Simulation summary

compound	symmetry	theory	DOS at EF [per eV per atom]
Fe₆TaP₄	P6̄m2	DFT (r2SCAN)	0.54
ordered Mg₀.₅Zn₀.₅Pd	P4/mmm	DFT (r2SCAN)	0.23
AlIn₅La	P4/mmm	DFT (r2SCAN)	0.44
CoRh2Te4	C2/m	DFT (r2SCAN)	0.26
Nb₅Sr₄BaO₁₅	P4/mmm	DFT (r2SCAN)	0.24
SnY	Cmcm	DFT (r2SCAN)	0.48
VTiC	Pnma	DFT (r2SCAN)	0.50
Zn₂EuSi₂	I4/mmm	DFT (r2SCAN)	0.21
Sn₅La₈Te	I4̄	DFT (r2SCAN)	0.70
Hf₂PaSe₆	C2/m	r2SCAN+rVV10	0.31
NbFe2Pd6	C2/m	DFT (r2SCAN)	0.64
Ba2InBi3	Pnma	r2SCAN+rVV10	0.27
Rh₂YP	Cmcm	DFT (r2SCAN)	0.40
Bi₂Pt₇PdAs₂	I4/mmm	DFT (r2SCAN)	0.55
Pt₂EuAs₂	P4/nmm	DFT (r2SCAN)	0.73
Rh₅Zr₂Sc	Pbam	DFT (r2SCAN)	0.64